magnesium tetraboride in #62
functional: HSE06, without spin-orbit coupling
calculated energy gap of the cell's light-absorbing material: 0.67 eV

InAl<sub>2</sub>As<sub>3</sub> in #44, light: lamp, lifetime: 1, gap: HSE06, bands: semilocal
functional: HSE06, with r²SCAN's spin-orbit correction
calculated energy gap of the cell's light-absorbing material: 1.82 eV